{"formula": "Pt2Ni8Si", "sg": "C2/m", "xc": "r2SCAN", "average Bader charge of Ni [e]": 0.08, "average Bader charge of Pt [e]": -0.54, "average Bader charge of Si [e]": 0.44}
{"formula": "Ag2YCa", "sg": "P4/mmm", "xc": "r2SCAN", "shear modulus of elasticity [GPa]": 22.0, "elastic modulus (E) [GPa]": 57.7, "ν": 0.31, "mass per unit volume [g cm⁻³]": 5.83, "bulk modulus B [GPa]": 50.6, "universal anisotropy index (5G_V/GR + KV/KR − 6)": 0.15}
{"formula": "Hf2ScN2", "sg": "Immm", "xc": "r2SCAN", "maximum ρλ over the transport axes [×10⁻¹⁶ Ω m²]": 17.7}
{"formula": "hexagonal LiBH4", "sg": "P63mc", "xc": "HSE06", "high-frequency dielectric constant ε∞": 2.34, "refraction index": 1.53, "linear birefringence": 0.034, "optical reflectivity at photon energies below Eg": 0.044, "electronic polarizability [Å³ per formula unit]": 4.03}
{"formula": "W10O3N15", "sg": "Cm", "xc": "HSE06", "bulk modulus K at the HSE06 level [GPa]": 284, "HSE06 shear modulus G [GPa]": 196, "E (HSE06) [GPa]": 477, "characteristic acoustic impedance [MRayl]": 81.3}
{"formula": "orthorhombic gadolinium scandium oxide", "xc": "r2SCAN", "rms displacement of Gd along the a axis at 298 K [Å]": 0.064, "rms displacement of Gd along the b axis at 298 K [Å]": 0.077, "Gd c-axis RMS displacement at 298 K [Å]": 0.071, "rms displacement of Sc along the a axis at 298 K [Å]": 0.061, "rms displacement of Sc along the b axis at 298 K [Å]": 0.062, "Sc c-axis RMS displacement at 298 K [Å]": 0.063}
{"formula": "CdCsP3O9", "sg": "Pnma", "case": "C incorporated on the O sublattice (CO), 4c lattice site at (0.29, 0.25, 0.32) in reduced coordinates", "xc": "r2SCAN with HSE06 band edges", "no-phonon line energy for electron trapping by the defect in charge state 0 [eV]": 3.54, "Franck–Condon shift for electron capture at charge 0 [eV]": 1.05, "mean energy of the phonons coupled to electron capture by a center of charge 0 [meV]": 81, "classical barrier for nonradiative electron capture in the 0 charge state [eV]": 1.48, "emission peak energy for radiative electron capture in charge state 0 [eV]": 2.49, "emission linewidth at room temperature for electron capture by the 0 charge state [eV]": 0.72}
{"formula": "Zn2Fe", "sg": "I41/amd", "xc": "r2SCAN", "d(log moment)/d(log volume)": 0.58, "bulk modulus B [GPa]": 124}